formula  space group  functional  ΔE vs. 1T structure [meV/atom]
hexagonal Si1 Te2  #194  r2SCAN+rVV10  249.0